{"compound": "Y2CSe", "space_group": "R-3m", "method": "hybrid DFT (HSE06)", "volume of the unit cell (hexagonal axes, Z = 3) [Å³]": 240.6}
{"compound": "orthorhombic HgZnSeTe", "space_group": "Pmm2, no. 25", "method": "Stillinger-Weber (force field)", "volume of the unit cell (4 atoms) [Å³]": 112.0}
{"compound": "cubic Rb₂NaScCl₆", "space_group": "Fm3̄m, no. 225", "method": "r2SCAN+rVV10", "unit cell volume [Å³]": 1084, "number of atoms in the cell": 40}
{"compound": "orthorhombic InGa₃As₂Sb₂", "space_group": "Amm2, no. 38", "method": "PBEsol+D3", "cell volume V [Å³]": 433.3, "number of atoms in the cell": 16}